* 2H-YCuO2 [P63/mmc]: r²SCAN D_calc 5.00 g cm⁻³, energy above the lowest-energy combination of other phases 18 meV atom⁻¹, cohesive energy 6.02 eV atom⁻¹
* K2ZnSiO4 [Pc, no. 7]: r²SCAN D_calc 3.36 g cm⁻³, energy above the lowest-energy combination of other phases 11 meV atom⁻¹, cohesive energy 4.73 eV atom⁻¹
* Li6Ca2N [P4/mmm, no. 123]: r2SCAN+rVV10 D_calc 1.14 g cm⁻³, energy above the lowest-energy combination of other phases 78 meV atom⁻¹, cohesive energy 2.34 eV atom⁻¹, D(E_F) 0.47 per eV per atom
* TiGe2O6 [R3, no. 146], non-spin-polarized: r2SCAN+rVV10 D_calc 5.16 g cm⁻³, cohesive energy 5.61 eV atom⁻¹